Crystal  Symmetry  Functional  Result
Ac7ZnGa3ThN12  P-1  r²SCAN+rVV10  unit cell volume (Z = 2) 796.8 Å³
Ru₃Ag₂Te₇  Pmn2₁, no. 31  r2SCAN  unit cell volume 560.9 Å³; number of atoms in the cell 24
CaO₂ (calcium peroxide)  P4₂/mnm, no. 136  r2SCAN  unit-cell volume 77.58 Å³; number of formula units Z 2; volume per atom 12.93 Å³
PbSb₂P₆O₂₂  R3̄, no. 148  r²SCAN+rVV10  unit cell volume (hexagonal axes, 93 atoms) 1214 Å³
scheelite SrWO4  I41/a  SCAN  volume of the conventional unit cell (24 atoms) 346.3 Å³
NiCoSe3  Cmc21  r2SCAN  cell volume (Z = 4) 335.7 Å³; volume per atom 16.78 Å³
CuAuNi₂N  P4/mmm, no. 123  r2SCAN  volume of the unit cell 56.21 Å³; number of atoms in the cell 5
Ir₄Fe₃  I4/mmm, no. 139  r2SCAN  conventional cell volume 187.3 Å³; number of atoms in the cell 14
Al₄InSb₅  I4̄, no. 82  PET-OMAD-S (machine-learned potential)  cell volume 601.6 Å³; number of formula units Z 2
Pd₃Pt₁₂Co  P4/mmm, no. 123  PBEsol  unit cell volume (16 atoms) 234.4 Å³
InGa₂BN₄  Cm, no. 8  PBEsol  unit cell volume (Z = 2) 173.1 Å³
SbBr₃ (antimony tribromide)  R3̄, no. 148  r²SCAN+rVV10  unit cell volume (hexagonal axes, Z = 6) 845.0 Å³
Mo₅Ti₅Ge₂B₄  I4, no. 79  r2SCAN  unit cell volume (32 atoms) 415.4 Å³; volume per atom 12.98 Å³
Re₂TaHf  Fm3̄m, no. 225  r2SCAN  unit cell volume (Z = 4) 267.4 Å³
Ca₅Sr₄  I4/mmm, no. 139  r2SCAN  volume of the conventional unit cell 879.7 Å³; number of formula units Z 2
WTi  R3, no. 146  PET-OMat-S (machine-learned potential)  unit cell volume (hexagonal axes, 24 atoms) 393.6 Å³